r2SCAN meta-GGA run on PtAgAu2 (Cmmm) finished: colour CIELAB (L*) = 81, colour CIELAB (a*) = 2, colour CIELAB (b*) = 4, colour CIELAB (C*) = 4
r2SCAN meta-GGA run on Pt2AuZn (P4/mmm) finished: colour CIELAB (L*) = 81, colour CIELAB (a*) = -4, colour CIELAB (b*) = 3, colour CIELAB (C*) = 5
r2SCAN meta-GGA run on Sc2PtSn2 (C2/m) finished: colour CIELAB (L*) = 76, colour CIELAB (a*) = -1, colour CIELAB (b*) = 0.00, colour CIELAB (C*) = 1
r²SCAN+rVV10 run on Ce2AmBi3 (P-3m1) finished: colour CIELAB (L*) = 68, colour CIELAB (a*) = 0.00, colour CIELAB (b*) = 3, colour CIELAB (C*) = 3
r²SCAN+rVV10 run on Ba3Au4Bi4 (Immm) finished: colour CIELAB (L*) = 76, colour CIELAB (a*) = 1, colour CIELAB (b*) = 3, colour CIELAB (C*) = 3
r2SCAN meta-GGA run on LaPd2PtSi (P4mm) finished: colour CIELAB (L*) = 74, colour CIELAB (a*) = 3, colour CIELAB (b*) = 0.00, colour CIELAB (C*) = 3
r2SCAN meta-GGA run on TiNbPd14 (P4/mmm) finished: colour CIELAB (L*) = 85, colour CIELAB (a*) = 1, colour CIELAB (b*) = 2, colour CIELAB (C*) = 2
r2SCAN meta-GGA run on Sc2RhPdGa4 (Amm2) finished: colour CIELAB (L*) = 75, colour CIELAB (a*) = 5, colour CIELAB (b*) = 1, colour CIELAB (C*) = 5
r2SCAN meta-GGA run on Mg8AuAl2 (Immm) finished: colour CIELAB (L*) = 91, colour CIELAB (a*) = 0.00, colour CIELAB (b*) = -2, colour CIELAB (C*) = 2
r2SCAN meta-GGA run on La2Pt2In (Cmmm) finished: colour CIELAB (L*) = 73, colour CIELAB (a*) = 2, colour CIELAB (b*) = 3, colour CIELAB (C*) = 4
r2SCAN meta-GGA run on Nb4SiBi2 (I4/mcm) finished: colour CIELAB (L*) = 77, colour CIELAB (a*) = 0.00, colour CIELAB (b*) = 3, colour CIELAB (C*) = 3
r2SCAN meta-GGA run on Hf3MoZn2 (Cmmm) finished: colour CIELAB (L*) = 76, colour CIELAB (a*) = 1, colour CIELAB (b*) = -3, colour CIELAB (C*) = 3
r2SCAN meta-GGA run on La5Ru2In (I4/mcm) finished: colour CIELAB (L*) = 82, colour CIELAB (a*) = 1, colour CIELAB (b*) = 4, colour CIELAB (C*) = 4
r²SCAN+rVV10 run on Y8Au3Te4Se (R-3m) finished: colour CIELAB (L*) = 60, colour CIELAB (a*) = -5, colour CIELAB (b*) = 0.00, colour CIELAB (C*) = 5
r2SCAN meta-GGA run on Zr3NiAu2Zn3 (P-62m) finished: colour CIELAB (L*) = 80, colour CIELAB (a*) = -1, colour CIELAB (b*) = 4, colour CIELAB (C*) = 5
r2SCAN meta-GGA run on Ca3Ir4Ge4 (I-43m) finished: colour CIELAB (L*) = 68, colour CIELAB (a*) = -3, colour CIELAB (b*) = 3, colour CIELAB (C*) = 5